Calculated properties

- HfTi2TaC3N in #160: DFT-r2SCAN conventional cell volume (hexagonal axes) 259.4 Å³, number of atoms in the cell 24
- WPd3Pt12 in P4/mmm: DFT-r2SCAN conventional cell volume (Z = 1) 243.0 Å³
- Ag2MgF4 in #65: DFT-r2SCAN conventional cell volume 182.6 Å³, number of formula units Z 2
- ordered Al0.5Ga0.5P0.5As0.5 in #160: r2SCAN+rVV10 conventional cell volume (hexagonal axes, 12 atoms) 257.1 Å³
- Cd3BN3 in #123: WC conventional cell volume (7 atoms) 93.30 Å³
- HgMoF6 in #166: DFT-r2SCAN (remark: doubtful: two programs disagree under PBEsol) conventional cell volume (hexagonal axes) 454.7 Å³, number of formula units Z 3
- Ta2Co2AlP in #122: DFT-r2SCAN conventional cell volume (24 atoms) 354.1 Å³
- Hg2TeS in #122: DFT-r2SCAN conventional cell volume 489.3 Å³, number of formula units Z 4, volume per atom 30.58 Å³
- β-NiS: B3LYP conventional cell volume (hexagonal axes, 18 atoms) 280.6 Å³
- half-Heusler HfIrAs in #216: AM05 conventional cell volume (12 atoms) 222.0 Å³
- TaAlAs in #5: DFT-PBE conventional cell volume 299.0 Å³, number of atoms in the cell 18
- Nb2Cr3Mo in #166: DFT-HSE06 conventional cell volume (hexagonal axes, Z = 3) 259.0 Å³
- TaCuNi in #194: PET-OMat-S (machine-learned potential) conventional cell volume (Z = 2) 81.96 Å³
- Hf2BTe in #194: DFT-r2SCAN conventional cell volume (8 atoms) 149.6 Å³
- BaCdCu2P2 in P-3m1: DFT-PBEsol conventional cell volume 112.0 Å³, number of atoms in the cell 6
- Tl2YPuS4 in #10: r2SCAN+rVV10 conventional cell volume 210.8 Å³, number of formula units Z 1
- Ag5CuSn2 in Pmm2: SevenNet-l3i5 (machine-learned potential) conventional cell volume 149.9 Å³, number of formula units Z 1
- Nb4VC2N3 in Cm: PET-OMat-S (machine-learned potential) conventional cell volume 216.9 Å³, number of formula units Z 2
- Y4Al4O11 in #1: DFT-r2SCAN conventional cell volume 202.9 Å³, number of atoms in the cell 19
- SiC in #194: vdW-DF2 conventional cell volume (Z = 2) 64.56 Å³
- PtCu3 in Pm-3m: EAM (force field) conventional cell volume 47.19 Å³, number of formula units Z 1, volume per atom 11.80 Å³
- Cd3Ru2O9 in #2: DFT-r2SCAN conventional cell volume (Z = 2) 374.6 Å³, volume per atom 13.38 Å³
- SrCa2V2O8 in #148: DFT-r2SCAN conventional cell volume (hexagonal axes) 509.0 Å³, number of formula units Z 3
- Tl2SnF6 in P-3m1: PET-MAD-S 1.6 (machine-learned potential) conventional cell volume (9 atoms) 151.0 Å³, volume per atom 16.78 Å³